DFT results

Crystal; Space group; System; Method; Remark; Result
ZrGaLaO5; C2/c; -; r²SCAN; -; "wavenumber of the most intense infrared band 529 cm^-1; band strength A of the most intense IR absorption 1399 km/mol; combined IR intensity of all vibrational modes 8079 km/mol; highest polar LO phonon frequency 732 cm^-1"
C14H9IN2; P-1; -; r²SCAN+rVV10; -; "iodine electric field gradient (Vzz) 107 ×10²¹ V/m²; I-site field-gradient asymmetry parameter 0.03; magnitude of e²qQ/h at the I site 1784 MHz; frequency of the uppermost I NQR line 535 MHz"
SrAu9Bi2; R-3m; -; r²SCAN; -; N(EF) including spin-orbit coupling 0.38 per eV per atom
SnBrCl; Pnma; -; r²SCAN+rVV10; -; enthalpy of formation -1.04 eV atom⁻¹
Ba3V2O8(0001) [R-3m] covered by MgCu2(111) [Fd-3m]; -; -; r²SCAN+rVV10; this method failed a lab check: work of separation; work per unit area to separate the interface into two free surfaces 1.13 J/m²
Mo14WV; Cmmm; -; r²SCAN; -; "real dielectric function ε1(633 nm) 0.01; ε2 at 633 nm 31"
GdKP4O12; C2/c; -; r²SCAN; -; "band gap pressure coefficient 78.3 meV/GPa; calculated volumetric deformation potential of the energy gap -2.68 eV; calculated volume deformation potential of the minimum direct band gap -2.74 eV; volume scaling exponent of the magnetic moment 0.00; K 34.3 GPa"
Na3NpSn2Se6; C2/m; -; r²SCAN+rVV10; -; "⟨q_Bader⟩(Na) 0.85 e; ⟨q_Bader⟩(Np) 1.87 e; ⟨q_Bader⟩(Sn) 1.04 e; ⟨q_Bader⟩(Se) -1.09 e"
NbCrGaO6; P42nm; -; HSE; -; calculated smallest direct gap 1.78 eV
amorphous Si–Al–O–N (24 at.% Si, 14.7 at.% Al, 43.5 at.% O and 17.8 at.% N); -; -; r²SCAN; a learned potential made the glass; energy of formation (E_form) -2.365 eV atom⁻¹
cubic Laves phase Ir2Gd(100); -; outermost layer half a layer of Gd, subsurface 2 Ir; r²SCAN; -; E_vac − EF 3.73 eV
Ga2Ni3; R-3m; -; r²SCAN; -; "average atomic basin volume of nickel from Bader analysis 11.7 Å^3; average atomic basin volume of gallium from Bader analysis 11.6 Å^3"